Q: What does r2SCAN give for MgAg₃Al₂ [P6₃/mmc, no. 194]?
A: The E_above_hull is 62 meV atom⁻¹, the E_coh is 2.97 eV/atom, the electronic DOS g(E_F) is 0.27 per eV per atom, the band value of the electronic specific heat coefficient is 3.90 mJ/(mol K²) and the mass density is 6.48 g/cc.

Task: estimate the r2SCAN result for TiTaMn2Ir2Al2 [P-4m2].
Answer: E_above_hull 21 meV atom⁻¹, E_coh 5.72 eV/atom, electronic DOS g(E_F) 0.05 per eV per atom, band value of the electronic specific heat coefficient 1.04 mJ/(mol K²), mass density 11.69 g/cc and formation energy per atom including spin-orbit coupling -0.658 eV/atom

Task: estimate the r2SCAN result for Pd2PtGe2 [Cmc21].
Answer: E_above_hull 94 meV atom⁻¹, E_coh 4.74 eV/atom, electronic DOS g(E_F) 0.30 per eV per atom, band value of the electronic specific heat coefficient 3.55 mJ/(mol K²), mass density 11.5 g/cc and formation energy per atom including spin-orbit coupling -0.391 eV/atom

Task: estimate the r2SCAN+rVV10 result for Gd₂PCl₂ [P-3m1, no. 164].
Answer: E_above_hull 0.0 meV atom⁻¹, E_coh 5.20 eV/atom, electronic DOS g(E_F) 0.31 per eV per atom, band value of the electronic specific heat coefficient 3.70 mJ/(mol K²) and mass density 5.45 g/cc